Simulation summary

According to PBEsol+SOC, PtB (P-3m1) has a plasma energy (a) of 2.9 eV and a plasma energy (c) of 1.8 eV.
At the PBEsol+SOC level, Ba2PtCu (R3m) shows a plasma energy (a) of 3.1 eV and a plasma energy (c) of 3.1 eV.
At the DFT (r2SCAN) level, TiGeSi (C2/c) shows a plasma energy of 5.2 eV, a root mean square Fermi speed of 0.65 ×10⁶ m/s, a coupling weighted logarithmic mean phonon energy of 25 meV, a coupling weighted root mean square phonon energy of 29 meV, a lambda times mean square phonon energy of 260 meV² and a phonon energy below which half of lambda lies of 27 meV.
According to DFT (r2SCAN), FeSi-type PdGa has a plasma energy of 4.7 eV, a root mean square Fermi speed of 0.70 ×10⁶ m/s, a states of both spins at Fermi level of 0.25 per eV per atom, an electron phonon coupling lambda of 0.27, a transport electron phonon coupling of 0.28 and a phonon energy below which half of the transport coupling lies of 13 meV.
According to DFT (r2SCAN), ZrTaC2 (R-3m) has a plasma energy (a) of 6.1 eV and a plasma energy (c) of 6.5 eV.
At the DFT (r2SCAN) level, Sc4As3Se (Cmmm) shows a plasma energy (a) of 3.8 eV, a plasma energy (b) of 3.8 eV and a plasma energy (c) of 3.9 eV.
According to DFT (r2SCAN), ScMgRh4Al2 (P4/mmm) has a plasma energy of 4.3 eV, a root mean square Fermi speed of 0.69 ×10⁶ m/s, a coupling weighted logarithmic mean phonon energy of 21 meV, a coupling weighted root mean square phonon energy of 26 meV, a lambda times mean square phonon energy of 55 meV² and a phonon energy below which half of lambda lies of 20 meV.
At the DFT (r2SCAN) level, ZrTiN (Pmmn) shows a plasma energy of 3.9 eV, a root mean square Fermi speed of 0.38 ×10⁶ m/s, a coupling weighted logarithmic mean phonon energy of 23 meV, a coupling weighted root mean square phonon energy of 32 meV, a lambda times mean square phonon energy of 600 meV² and a phonon energy below which half of lambda lies of 20 meV.